Crystal; Space group; Case; Functional; Result
hexagonal close-packed titanium; -; under biaxial strain of -3.6% in the (0001) plane; PET-OMAD-S (machine-learned potential); "strain-induced change in total energy 25.47 meV per atom; ⟨σ∥⟩ (tension positive) -6.982 GPa"
cubic strontium dichloride; -; under biaxial strain of -0.5% in the (110) plane; PET-MAD-S 1.6 (machine-learned potential); "strain-induced change in total energy 0.254 meV per atom; ⟨σ∥⟩ (tension positive) -0.291 GPa"
cubic aluminum monophosphide; -; under +2.25% shear between [001] and [110]; PET-MAD-S 1.6+D3(BJ) (machine-learned potential); "strain-induced change in total energy 2.138 meV per atom; stress in shear 1.474 GPa"
anti-La2O3-type Mg3Sb2; -; under biaxial strain of +3% in the (0001) plane; PBEsol; "strain-induced change in total energy 13.18 meV per atom; ⟨σ∥⟩ (tension positive) 2.564 GPa"
B2NAs; P-4m2, No. 115; +3% axial strain along [110] at fixed cross-section; revTPSS; "strain-induced change in total energy 9.438 meV per atom; uniaxial tensile stress (negative in compression) 10.69 GPa"
ordered ZnS0.5Se0.5; P-4m2, No. 115; under biaxial strain of +4.5% in the (001) plane; Stillinger-Weber (force field); "strain-induced change in total energy 26.45 meV per atom; ⟨σ∥⟩ (tension positive) 4.369 GPa"
γ-vanadium dihydride; -; under biaxial strain of -1.5% in the (001) plane; PET-OMat-S (machine-learned potential); "strain-induced change in total energy 2.278 meV per atom; ⟨σ∥⟩ (tension positive) -3.960 GPa"
rock-salt MgS; Fm-3m; -3% uniaxial strain along [110]; r2SCAN; "strain-induced change in total energy 7.460 meV per atom; uniaxial tensile stress (negative in compression) -4.677 GPa"